Simulation summary

cubic InCuNi$_2$ (space group F-43m)
functional: MACE-MPA-0 (machine-learned potential)
conventional cell volume (Z = 4): 216.0 Å³

tetragonal Ag$_4$Pd$_4$Mg (space group I4/mmm)
functional: MACE-MPA-0 (machine-learned potential)
cell volume V: 299.1 Å³
number of atoms in the cell: 18
volume per atom: 16.61 Å³

RbLi2BrCl2 (space group Immm)
functional: r²SCAN
unit cell volume: 294.3 Å³
number of formula units Z: 2

NbSTe (space group R3m)
functional: PBE+D3(BJ)
unit cell volume (hexagonal axes, 9 atoms): 196.9 Å³
volume per atom: 21.88 Å³

Ba3Sc2Cu2O5S2 (space group I4/mmm)
functional: BEEF-vdW
volume of the unit cell (Z = 2): 481.4 Å³

rhombohedral RhCdO$_3$ (space group R-3)
functional: r²SCAN
unit cell volume (hexagonal axes, 30 atoms): 362.7 Å³
volume per atom: 12.09 Å³

tetragonal vanadium dioxide (VO$_2$) (space group I4/m)
functional: r²SCAN+U
unit cell volume (Z = 8): 288.7 Å³

tetragonal NbTiCN (space group P4/mmm)
functional: r²SCAN
cell volume V (4 atoms): 41.80 Å³
volume per atom: 10.45 Å³

hexagonal nickel(II) telluride
functional: PET-OMat-S (machine-learned potential)
unit cell volume (Z = 2): 73.66 Å³
volume per atom: 18.41 Å³

trigonal V$_2$LiCl$_6$ (space group P312)
functional: r²SCAN+U+rVV10
volume of the unit cell: 193.2 Å³
number of formula units Z: 1
volume per atom: 21.47 Å³

rhombohedral Sc$_6$MnO$_{12}$ (space group R-3)
functional: r²SCAN+U
unit cell volume (hexagonal axes, Z = 3): 624.1 Å³
volume per atom: 10.95 Å³

monoclinic Zr$_{11}$Lu$_{12}$PO$_{41}$N (space group Cm)
functional: r²SCAN
unit-cell volume: 2038 Å³
number of formula units Z: 2
volume per atom: 15.44 Å³

tetragonal ordered CsI$_{0.5}$Br$_{0.5}$ (space group P4/mmm)
functional: GGA-PBEsol
unit cell volume: 206.8 Å³
number of atoms in the cell: 4

Li7Rh5Ir2B4 (space group Cmmm)
functional: r²SCAN
conventional cell volume (36 atoms): 444.2 Å³

In6B (space group P-3m1)
functional: r²SCAN
cell volume V (Z = 8): 1326 Å³

monoclinic C$_5$H$_4$Br$_2$OS$_2$ (space group C2/c)
functional: HSE06+D3(BJ)
volume of the conventional unit cell (Z = 4): 831.5 Å³